First-principles data

EuRh2 (Fd-3m, cubic)
functional: r²SCAN
unit cell volume: 437.5 Å³
number of atoms in the cell: 24

PdCd2Au (Fmmm, orthorhombic)
functional: AM05
unit cell volume (16 atoms): 277.2 Å³